First-principles data

Compound & Space group & Functional & Result \\
\hline
HfZrTiMoSi8 & P2 & PBE & unit cell volume 181.0 Å³; number of formula units Z 1 \\
orthorhombic B19 nickel titanium & - & HSE06 & unit cell volume (4 atoms) 53.41 Å³ \\